DFT (r2SCAN) predicts that NbWSi (Pnma) has a real part ε_1 of the complex permittivity for 633 nm light of 2.5 and an imaginary part of the relative permittivity at 633 nm of 23.
DFT (r2SCAN) gives NbCuZnIn (Pmmm) a real part ε_1 of the complex permittivity for 633 nm light of 7.1 and an imaginary part of the relative permittivity at 633 nm of 12.
DFT (r2SCAN) predicts that LaNi6Si4 (P-6m2) has a real part ε_1 of the complex permittivity for 633 nm light of 0.58 and an imaginary part of the relative permittivity at 633 nm of 19.
DFT (r2SCAN) gives Ca5Pd2Ag (I4/mcm) a real part ε_1 of the complex permittivity for 633 nm light of -9.8 and an imaginary part of the relative permittivity at 633 nm of 9.7.
DFT (r2SCAN) predicts that Y2RuSi2 (P4/mbm) has a real part ε_1 of the complex permittivity for 633 nm light of 8.4 and an imaginary part of the relative permittivity at 633 nm of 14.
DFT (r2SCAN) gives Sr3Ta2O7 (I4/mmm) a real part ε_1 of the complex permittivity for 633 nm light of -1.7 and an imaginary part of the relative permittivity at 633 nm of 0.95.
DFT (r2SCAN) gives Sc2MgIn3 (Cmmm) a real part ε_1 of the complex permittivity for 633 nm light of 2.4 and an imaginary part of the relative permittivity at 633 nm of 24.
DFT (r2SCAN) gives CaAu4Al2 (I4/mmm) a real part ε_1 of the complex permittivity for 633 nm light of -14 and an imaginary part of the relative permittivity at 633 nm of 20.
DFT (r2SCAN) predicts that Mn2AlSi (Pmmm) has a real part ε_1 of the complex permittivity for 633 nm light of 4.3 and an imaginary part of the relative permittivity at 633 nm of 21.
DFT (r2SCAN) gives Zn7Al6 (R-3m) a real part ε_1 of the complex permittivity for 633 nm light of -54 and an imaginary part of the relative permittivity at 633 nm of 22.
DFT (r2SCAN) predicts that MnPtSi (P-6m2) has a real part ε_1 of the complex permittivity for 633 nm light of 6.1 and an imaginary part of the relative permittivity at 633 nm of 18.
DFT (r2SCAN) gives Ca4Ag3Sn (Pmm2) a real part ε_1 of the complex permittivity for 633 nm light of -7.8 and an imaginary part of the relative permittivity at 633 nm of 13.